First-principles data

formula & space group & theory & remark & ionic contribution to the Pockels coefficient r$_{22}$ [pm/V] & ionic contribution to the Pockels coefficient r$_{41}$ [pm/V] \\
\hline
O$_{6}$PdSrTe & P312 & DFT-r2SCAN & signs depend on the cell's orientation & 0.50 & -0.09 \\